Computed values

ScNbSi₂O₈ (space group I-4m2) was studied in r2SCAN, where its piezoelectric stress coefficient e33 maximized over crystal orientation equals 0.61 C/m², its maximum longitudinal piezoelectric strain coefficient equals 2.6 pC/N, its maximum shear piezoelectric charge constant equals 5.7 pC/N, its hydrostatic d coefficient magnitude equals 0.0 pC/N, its max. longitudinal piezo voltage constant g equals 19.7 mV m/N and its largest squared electromechanical coupling coefficient for thickness vibration equals 0.7 %. Within r2SCAN+rVV10 and PBEsol+U, ZnMnGa₄Se₈ (space group C2) is found to have a piezoelectric stress coefficient e33 maximized over crystal orientation of 0.10 C/m², a maximum longitudinal piezoelectric strain coefficient of 1.4 pC/N, a maximum shear piezoelectric charge constant of 3.3 pC/N, a hydrostatic d coefficient magnitude of 0.0 pC/N, a max. longitudinal piezo voltage constant g of 15.0 mV m/N and a largest squared electromechanical coupling coefficient for thickness vibration of 0.1 %.